Computed values

Crystal; Symmetry; Case; Theory; Remark; Result
LiInTe2; P-3m1; +0.75% uniaxial strain along [11-20]; r2SCAN; -; lowest q = 0 optical phonon frequency ν_opt (minus sign if imaginary) 81.97 cm^-1
Sc₄Co₂CuZn; R-3m; -; r2SCAN; -; "d(log moment)/d(log volume) 1.65; bulk modulus (K) 90.7 GPa"
Ni(HSeO3)2·4H2O; C2/c; -; HSE06; -; largest magnitude of the magnetisation integrated over one Ni-centred atomic sphere 1.74 Bohr magnetons
YAlTeO₆; P-31c; mobile electrons; r2SCAN + SOC; -; "thermoelectric power (TEP) at 900 K with doping of 1e+18 per cubic centimetre -641 μV/K; thermoelectric power (TEP) at 900 K with doping of 1e+19 per cubic centimetre -444 μV/K; thermoelectric power (TEP) at 900 K with doping of 1e+20 per cubic centimetre -263 μV/K; thermoelectric power (TEP) at 900 K with doping of 1e+21 per cubic centimetre -131 μV/K"
YAlV₂O₈; I-4; -; AM05; -; volume per atom 10.5 Å³/atom
C₁₀H₁₀BaO₈S₂; C2/c; -; r2SCAN+rVV10; without LO-TO splitting; highest optical phonon frequency at Γ 3624 cm^-1
Ag₃AuSn₂Ti₂Te₈; C2; -; r2SCAN+D3(BJ); -; mixing energy relative to Ag₂SnTiTe₄ and Au₂SnTiTe₄ in the Fmm2 structure 0.515 meV atom⁻¹
ZnSiP; C2/m; -; r2SCAN; -; "average phonon frequency 255 cm^-1; Debye temperature from the mean phonon frequency 489 K; largest gap in the phonon spectrum 0 cm^-1; vibrational zero-point energy 47.4 meV atom⁻¹; constant-volume specific heat capacity at 298 K 0.517 J g⁻¹ K⁻¹"